Na3AlAs2 (space group Ibam), n-type conduction / HSE06+SOC / peak τ-scaled power factor σS²/τ at 300 K: 5.1 ×10¹⁰ W/(m K² s) / peak τ-scaled power factor σS²/τ at 600 K: 18 ×10¹⁰ W/(m K² s) / peak τ-scaled power factor σS²/τ at 900 K: 35 ×10¹⁰ W/(m K² s)